DFT results

1. CsInI2 (P21/c): r²SCAN+rVV10 volume of the conventional unit cell (16 atoms) 733.8 Å³
2. OsO2 (P-31m): PBEsol volume of the conventional unit cell 93.15 Å³, number of atoms in the cell 9
3. rhombohedral Sr6Ca2N4Se (R3m, No. 160): PET-OMat-S (machine-learned potential) volume of the conventional unit cell (hexagonal axes) 1056 Å³, number of formula units Z 3
4. monoclinic Cd2ZnS3 (Cm, No. 8): LDA volume of the conventional unit cell (12 atoms) 262.0 Å³
5. tetragonal Ti5CuAl4 (P4/mmm, No. 123): EAM (force field) volume of the conventional unit cell 168.3 Å³, number of atoms in the cell 10
6. Ni3Sn-type LaAl3 (P63/mmc): PET-OMat-S (machine-learned potential) volume of the conventional unit cell 178.0 Å³, number of formula units Z 2
7. orthorhombic C18H14N2O5 (Cmc21, No. 36): r²SCAN+rVV10 volume of the conventional unit cell (156 atoms) 1441 Å³, volume per atom 9.240 Å³
8. trigonal Sn2S3Te (P-3m1, No. 164): rev-vdW-DF2 volume of the conventional unit cell 311.7 Å³, number of formula units Z 2
9. Te2MoO9 (Cmmm): PBEsol volume of the conventional unit cell 350.6 Å³, number of formula units Z 2
10. tetragonal SrCaCo4N4 (I422, No. 97): PBEsol volume of the conventional unit cell 283.2 Å³, number of formula units Z 2
11. SiGe4C3 (I-42m): vdW-DF volume of the conventional unit cell 244.7 Å³, number of formula units Z 2
12. tetradymite-type Sb2SeTe2 (R-3m, No. 166): PBE+D3(BJ) volume of the conventional unit cell (hexagonal axes) 445.1 Å³, number of atoms in the cell 15
13. tetragonal BaMgGa3 (I-4m2, No. 119): PET-OMAD-S (machine-learned potential) volume of the conventional unit cell (Z = 2) 230.6 Å³, volume per atom 23.06 Å³
14. tetragonal Ti6Fe2Co3Ir (I4mm, No. 107): MACE-MPA-0 (machine-learned potential) volume of the conventional unit cell (24 atoms) 325.4 Å³
15. rhombohedral ordered Sc0.8Ga0.2N (R-3m, No. 166): PBEsol volume of the conventional unit cell (hexagonal axes, 30 atoms) 325.0 Å³
16. monoclinic CsAlO2 (cesium aluminate) (C2/c, No. 15): r2SCAN volume of the conventional unit cell 327.7 Å³, number of formula units Z 4